[r2SCAN meta-GGA] Ti2TaIr (P4/mmm): cell volume V (Z = 1) = 64.27 Å³
[DFT (PBEsol)] Cs2CoSe2 (Ibam) (remark: not the ground state): cell volume V = 666.5 Å³, number of atoms in the cell = 20
[DFT (PBE)] La6AlSn (P4/mmm): cell volume V (8 atoms) = 253.1 Å³
[SevenNet-0 (machine-learned potential)] HfPt5Al (P4/mmm): cell volume V (7 atoms) = 116.9 Å³
[r2SCAN meta-GGA] NiPtAl3 (P-3m1): cell volume V (Z = 2) = 147.8 Å³, volume per atom = 14.78 Å³
[r2SCAN+rVV10] LiTiP2Se6 (R3): cell volume V (hexagonal axes, Z = 3) = 694.2 Å³
[r2SCAN meta-GGA] LaNb(PO4)2(SO4) (Cc): cell volume V (Z = 4) = 1078 Å³
[DFT (PBEsol)] KLiS (F-43m): cell volume V (Z = 4) = 306.1 Å³
[r2SCAN meta-GGA] ScPtGe (Pnma): cell volume V = 208.3 Å³, number of atoms in the cell = 12
[HSE06 hybrid DFT] NiAs-type BaO: cell volume V = 81.69 Å³, number of atoms in the cell = 4
[PET-OMat-S (machine-learned potential)] CsYIn2Br6 (R3): cell volume V (hexagonal axes) = 1289 Å³, number of atoms in the cell = 30
[r2SCAN+U] Cu2ZnNiO4 (C2/m): cell volume V = 157.0 Å³, number of formula units Z = 2
[r2SCAN+rVV10] Rb6SbTe5O11F7 (P-1): cell volume V (60 atoms) = 1156 Å³
[r2SCAN meta-GGA] PbGaAlS4 (P4/nbm): cell volume V = 329.5 Å³, number of formula units Z = 2
[PET-OMat-S (machine-learned potential)] MgCr2Se4 (Fd-3m): cell volume V (Z = 8) = 1246 Å³
[DFT (PBEsol)] PbSiCSn (R3m): cell volume V (hexagonal axes) = 259.5 Å³, number of atoms in the cell = 12